{"formula": "Sr₃Pd₂Au₃", "sg": "Cmcm", "xc": "r2SCAN", "interband ε2 (3 eV)": 7.6, "interband ε2 (5 eV)": 4.6}
{"formula": "Ni₄Rh₃Cu", "sg": "I4/mmm", "xc": "r2SCAN", "interband ε2 (3 eV)": 12, "interband ε2 (5 eV)": 4.5}
{"formula": "La₈Al₂Sn", "sg": "Immm", "xc": "r2SCAN", "interband ε2 (3 eV)": 11, "interband ε2 (5 eV)": 5.7}
{"formula": "TiNb₂In", "sg": "P4/mmm", "xc": "r2SCAN", "interband ε2 (0.5 eV)": 61, "interband ε2 (0.75 eV)": 64, "interband ε2 (1 eV)": 39, "interband ε2 (1.25 eV)": 29, "interband ε2 (1.5 eV)": 30, "interband ε2 (2 eV)": 25}